## zirconium monoarsenide [#225]
anisotropic Eliashberg theory in r2SCAN results
anisotropic Eliashberg Tc (r2SCAN, with any spin-orbit correction): 7.9 K